Calculations on CdBe4Te5 (I-4) with r²SCAN+rVV10 yield a static permittivity that screens a point charge of 8.9.